Computed values

InSCl (space group #59) by DFT-r2SCAN -> net magnetic moment 0.00 μB/formula unit
NiMnBa₃O₆ (space group #15) by PBE+U (remark: another spin order may be lower) -> total magnetic moment 5.00 μB/formula unit
ZnLaSbO (space group #129) by r²SCAN+rVV10 -> magnetic moment 0.00 μB per formula unit
Ru₂Np (space group #227) by DFT-HSE06 (remark: doubtful) -> net magnetisation 2.29 μB per formula unit
Ba3MnV2O9 (space group P63/mmc) by DFT-r2SCAN (remark: another spin order may be lower) -> total magnetic moment 5.00 μB per formula unit
Ir₂BaO₆ (space group #193) by DFT-r2SCAN -> magnetic moment 0.00 μB/formula unit
CaB₂O₄ (calcium metaborate) (space group #173) by DFT-r2SCAN -> magnetic moment 0.00 μB per formula unit
Sc₆NiCl₁₀ (space group #2) by r²SCAN+rVV10 -> magnetic moment 0.00 μB per formula unit
Ta₂Zr₂Hf₂O₁₃ (space group #12) by DFT-r2SCAN -> net magnetisation per formula unit 0.00 μB
MoZr2Se3Te3 (space group Cm) by DFT-r2SCAN (remark: not the ground state) -> magnetic moment per formula unit 2.26 μB
Tl2SrXeS2 (space group P-3m1) by rev-vdW-DF2 -> magnetic moment per formula unit 0.00 μB
TaRb₂Br₄F₂ (space group #12) by r²SCAN+rVV10 -> magnetic moment 0.00 μB per formula unit
andradite garnet Fe₂Ca₃Si₃O₁₂ by revPBE (remark: in its own antiferromagnetic order) -> net magnetisation 0.00 μB per formula unit
PbLi₂Se₃ (space group #36) by r²SCAN+rVV10 -> net moment 0.00 μB/formula unit
CuZnSn4O10 (space group Amm2) by revTPSS (remark: another spin order may be lower) -> magnetic moment per formula unit 1.00 μB
CoSrPH (space group #129) by DFT-r2SCAN (remark: the magnetic order is undecided) -> net magnetisation 0.54 μB per formula unit